According to DFT (r2SCAN), tetragonal CoFe3Lu2Si4 (space group P4/nmm, #129) has a conventional cell volume of 293.6 Å³ and a number of formula units Z of 2.

At the DFT (r2SCAN) level, MnCo3Si4 (space group R3) shows a volume of the unit cell (hexagonal axes) of 259.2 Å³ and a number of formula units Z of 3.

According to GAM, rhombohedral FeO3Sb (space group R3c, #161) (remark: not the ground state; doubtful) has a volume of the conventional unit cell (hexagonal axes, 30 atoms) of 447.3 Å³ and a volume per atom of 14.91 Å³.

According to PET-MAD-S 1.6 (machine-learned potential), tetragonal P2S2SeY4 (space group P-42m, #111) has a conventional cell volume (Z = 1) of 272.8 Å³.

According to DFT-LDA, trigonal C3SiTaTi5 (space group P3m1, #156) has a unit cell volume of 128.3 Å³, a number of atoms in the cell of 10 and a volume per atom of 12.83 Å³.

At the DFT (PBE) level, TiVSi4 (space group F222) shows a cell volume V of 324.4 Å³ and a number of atoms in the cell of 24.

At the DFT (r2SCAN) level, monoclinic AsBaSb (space group P21/m, #11) shows a volume of the conventional unit cell (Z = 2) of 197.1 Å³.

According to DFT (r2SCAN), Ca5Fe6O14 (space group Cmc21) has a unit cell volume (100 atoms) of 1379 Å³.